First-principles data

crystal & space group & experiment & theory & result \\
\hline
alpha-Mg₂GeO₄ & - & refractive index = 1.717 (olivine, at 589 nm, middle principal value), refractive index = 1.763 (orthorhombic, at 589 nm, greatest principal value) & r²SCAN shifted to the HSE06 gap & refractive index at 589 nm (along a) 1.70; refractive index at 589 nm (along b) 1.71; refractive index at 589 nm (along c) 1.77 \\
monoclinic RbAgRuCl₆ & C2 & - & r²SCAN+rVV10 shifted to the HSE06 gap & refractive index at 589 nm (at 15° from c) 1.83; refractive index at 589 nm (at 32° from a) 2.01; refractive index at 589 nm (along b) 2.03 \\
monoclinic Rb₂PbZrSe₄ & P2/m & - & r²SCAN+rVV10 shifted to the HSE06 gap & refractive index at 589 nm (nearly perpendicular to the ab plane) 2.65; refractive index at 589 nm (along b) 3.34; refractive index at 589 nm (at 3° from a) 4.16 \\
rhombohedral K₂TlBiF₆ & R3 & - & r²SCAN shifted to the HSE06 gap+SOC & refractive index at 589 nm (across c) 1.67; refractive index at 589 nm (along c) 1.66 \\
trigonal CsCr(SeO₄)₂ & P3̄ & - & r²SCAN shifted to the HSE06 gap & refractive index at 589 nm (across c) 1.73; refractive index at 589 nm (along c) 1.72 \\
monoclinic RhOF & P2₁ & - & r²SCAN shifted to the HSE06 gap & refractive index at 589 nm (at 33° from c) 2.39; refractive index at 589 nm (at 30° from a) 3.54; refractive index at 589 nm (along b) 2.83 \\
rhombohedral NaRaY(BO₃)₂ & R3̄ & - & r²SCAN shifted to the HSE06 gap & refractive index at 589 nm (across c) 1.73; refractive index at 589 nm (along c) 1.69 \\
monoclinic C₁₂H₂₀O₅ & C2 & - & r²SCAN+rVV10 shifted to the HSE06 gap & refractive index at 589 nm (nearly perpendicular to the ab plane) 1.57; refractive index at 589 nm (along b) 1.64; refractive index at 589 nm (at 6° from a) 1.68 \\
monoclinic SrCuScSe₃ & P2₁/m & - & r²SCAN shifted to the HSE06 gap & refractive index at 589 nm (at 29° from a) 2.77; refractive index at 589 nm (along b) 2.96; refractive index at 589 nm (at 45° from c) 3.11 \\
orthorhombic BaAgScS₃ & Cmcm & - & r²SCAN shifted to the HSE06 gap & refractive index at 589 nm (along a) 2.78; refractive index at 589 nm (along b) 2.63; refractive index at 589 nm (along c) 2.78 \\
monoclinic Ag(C₈H₆ON₄S)(PF₆) & Cm & - & r²SCAN+rVV10 shifted to the HSE06 gap & refractive index at 589 nm (at 49° from c) 1.72; refractive index at 589 nm (at 27° from a) 1.90; refractive index at 589 nm (along b) 1.92 \\
tetragonal Ca₅Cu₂N₄ & P4/ncc & - & r²SCAN shifted to the HSE06 gap & refractive index at 589 nm (across c) 2.47; refractive index at 589 nm (along c) 2.98 \\